First-principles data

Calculations on PtAu6Zn10 [P-31m] with DFT-r2SCAN yield a ħω_p of 5.80 eV, a Fermi-surface rms average of v_F of 9.09 ×10⁵ m/s, a ρ·λ of 14.1 ×10⁻¹⁶ Ω m², a minimum unscreened plasma frequency of 5.29 eV, an ω_p,max of 6.69 eV and a figure of merit ρλ along the optimal transport axis of 11.2 ×10⁻¹⁶ Ω m². Calculations on Pd4Ga3 [R-3] with DFT-r2SCAN yield a ħω_p of 3.95 eV, a Fermi-surface rms average of v_F of 5.33 ×10⁵ m/s, a ρ·λ of 18.3 ×10⁻¹⁶ Ω m², a minimum unscreened plasma frequency of 3.60 eV, an ω_p,max of 4.11 eV and a figure of merit ρλ along the optimal transport axis of 17.3 ×10⁻¹⁶ Ω m². Calculations on MoCo10B3 [Fm-3m] with DFT-r2SCAN yield a ħω_p of 2.10 eV, a Fermi-surface rms average of v_F of 1.77 ×10⁵ m/s, a ρ·λ of 26.7 ×10⁻¹⁶ Ω m² and a degree of transport spin polarisation of 27 %. Calculations on SrAu2Zn5 [Immm] with DFT-r2SCAN yield a ħω_p of 5.97 eV, a Fermi-surface rms average of v_F of 8.19 ×10⁵ m/s, a ρ·λ of 11.9 ×10⁻¹⁶ Ω m², a minimum unscreened plasma frequency of 5.35 eV, an ω_p,max of 6.35 eV and a figure of merit ρλ along the optimal transport axis of 10.4 ×10⁻¹⁶ Ω m². Calculations on LaAuGe [P63mc] with DFT-r2SCAN yield a ħω_p of 1.55 eV, a Fermi-surface rms average of v_F of 3.32 ×10⁵ m/s, a ρ·λ of 86.6 ×10⁻¹⁶ Ω m², a minimum unscreened plasma frequency of 0.94 eV, an ω_p,max of 1.77 eV and a figure of merit ρλ along the optimal transport axis of 68.6 ×10⁻¹⁶ Ω m². Calculations on 3R-LiTiS2 with DFT-r2SCAN yield a ħω_p of 1.79 eV, a Fermi-surface rms average of v_F of 2.94 ×10⁵ m/s, a ρ·λ of 46.7 ×10⁻¹⁶ Ω m², a minimum unscreened plasma frequency of 0.10 eV, an ω_p,max of 2.19 eV and a figure of merit ρλ along the optimal transport axis of 31.2 ×10⁻¹⁶ Ω m². With DFT-r2SCAN, we obtain for KMg3In2 [Immm] a ħω_p of 4.06 eV, a Fermi-surface rms average of v_F of 5.69 ×10⁵ m/s, a ρ·λ of 18.8 ×10⁻¹⁶ Ω m², a minimum unscreened plasma frequency of 2.93 eV, an ω_p,max of 5.51 eV and a figure of merit ρλ along the optimal transport axis of 11.9 ×10⁻¹⁶ Ω m². Calculations on La8Cu2In [C2/m] with DFT-r2SCAN yield a ħω_p of 2.43 eV, a Fermi-surface rms average of v_F of 2.99 ×10⁵ m/s, a ρ·λ of 26.1 ×10⁻¹⁶ Ω m², a minimum unscreened plasma frequency of 1.98 eV, an ω_p,max of 2.68 eV and a figure of merit ρλ along the optimal transport axis of 20.6 ×10⁻¹⁶ Ω m². Calculations on Pt9SnSb2 [P2/m] with DFT-r2SCAN yield a ħω_p of 2.66 eV, a Fermi-surface rms average of v_F of 3.13 ×10⁵ m/s, a ρ·λ of 23.3 ×10⁻¹⁶ Ω m², a minimum unscreened plasma frequency of 1.83 eV, an ω_p,max of 3.14 eV and a figure of merit ρλ along the optimal transport axis of 16.6 ×10⁻¹⁶ Ω m². Calculations on Ba3LaO4 [C2/m] with DFT-r2SCAN yield a ħω_p of 3.52 eV, a Fermi-surface rms average of v_F of 6.46 ×10⁵ m/s, a ρ·λ of 25.9 ×10⁻¹⁶ Ω m², a minimum unscreened plasma frequency of 3.36 eV, an ω_p,max of 3.66 eV and a figure of merit ρλ along the optimal transport axis of 23.6 ×10⁻¹⁶ Ω m². With DFT-r2SCAN, we obtain for Hf4CuIn [P4/mmm] a ħω_p of 3.50 eV, a Fermi-surface rms average of v_F of 3.86 ×10⁵ m/s, a ρ·λ of 17.6 ×10⁻¹⁶ Ω m², a minimum unscreened plasma frequency of 2.68 eV, an ω_p,max of 3.85 eV and a figure of merit ρλ along the optimal transport axis of 14.8 ×10⁻¹⁶ Ω m². Calculations on Ni2BiAs [Pbcm] with DFT-r2SCAN yield a ħω_p of 4.77 eV, a Fermi-surface rms average of v_F of 5.08 ×10⁵ m/s, a ρ·λ of 11.8 ×10⁻¹⁶ Ω m², a minimum unscreened plasma frequency of 4.53 eV, an ω_p,max of 4.92 eV and a figure of merit ρλ along the optimal transport axis of 11.3 ×10⁻¹⁶ Ω m².